Computed values

Task: estimate the r²SCAN+rVV10 result for CuRhSr4Zn2 in P-6m2, hexagonal.
Answer: Bader volume averaged over Sr sites 34.7 Å³, Bader volume averaged over Rh sites 34.5 Å³, Bader volume averaged over Cu sites 28.2 Å³ and Bader volume averaged over Zn sites 27.7 Å³

Task: estimate the r2SCAN meta-GGA result for rock-salt SeZn.
Answer: Bader volume averaged over Zn sites 12.2 Å³ and Bader volume averaged over Se sites 25.3 Å³

Q: What does r2SCAN meta-GGA give for AsMnNU in P4/nmm, tetragonal?
A: The Bader volume averaged over U sites is 18.6 Å³, the Bader volume averaged over Mn sites is 13.1 Å³, the Bader volume averaged over As sites is 25.1 Å³ and the Bader volume averaged over N sites is 11.9 Å³.

Task: estimate the r²SCAN+rVV10 result for Li4AuI5 in R3m.
Answer: Bader volume averaged over Li sites 4.1 Å³, Bader volume averaged over Au sites 29.5 Å³ and Bader volume averaged over I sites 55.0 Å³

Task: estimate the r²SCAN+U result for MnNaO4Pb in Imma, orthorhombic.
Answer: Bader volume averaged over Na sites 9.0 Å³, Bader volume averaged over Pb sites 14.5 Å³, Bader volume averaged over Mn sites 8.6 Å³ and Bader volume averaged over O sites 15.5 Å³

Task: estimate the r2SCAN meta-GGA result for Zn2OF2 in Ibam.
Answer: Bader volume averaged over Zn sites 10.0 Å³, Bader volume averaged over O sites 12.7 Å³ and Bader volume averaged over F sites 13.1 Å³

Task: estimate the r²SCAN+rVV10 result for NaLiHg2Cl6 in R-3.
Answer: Bader volume averaged over Na sites 8.6 Å³, Bader volume averaged over Li sites 3.6 Å³, Bader volume averaged over Hg sites 23.5 Å³ and Bader volume averaged over Cl sites 29.0 Å³

Task: estimate the r2SCAN meta-GGA result for CaP3 in C2/m, monoclinic.
Answer: Bader volume averaged over Ca sites 14.0 Å³ and Bader volume averaged over P sites 22.5 Å³